Q: What does HSE06 with spin–orbit coupling give for negative charge carriers (e⁻) in ordered HgSn0.5Si0.5P2 [#82]?
A: The S (300 K, doping 1e+18 cm⁻³) is -190 μV/K, the S (300 K, doping 1e+19 cm⁻³) is -62 μV/K and the S (300 K, doping 1e+20 cm⁻³) is -47 μV/K.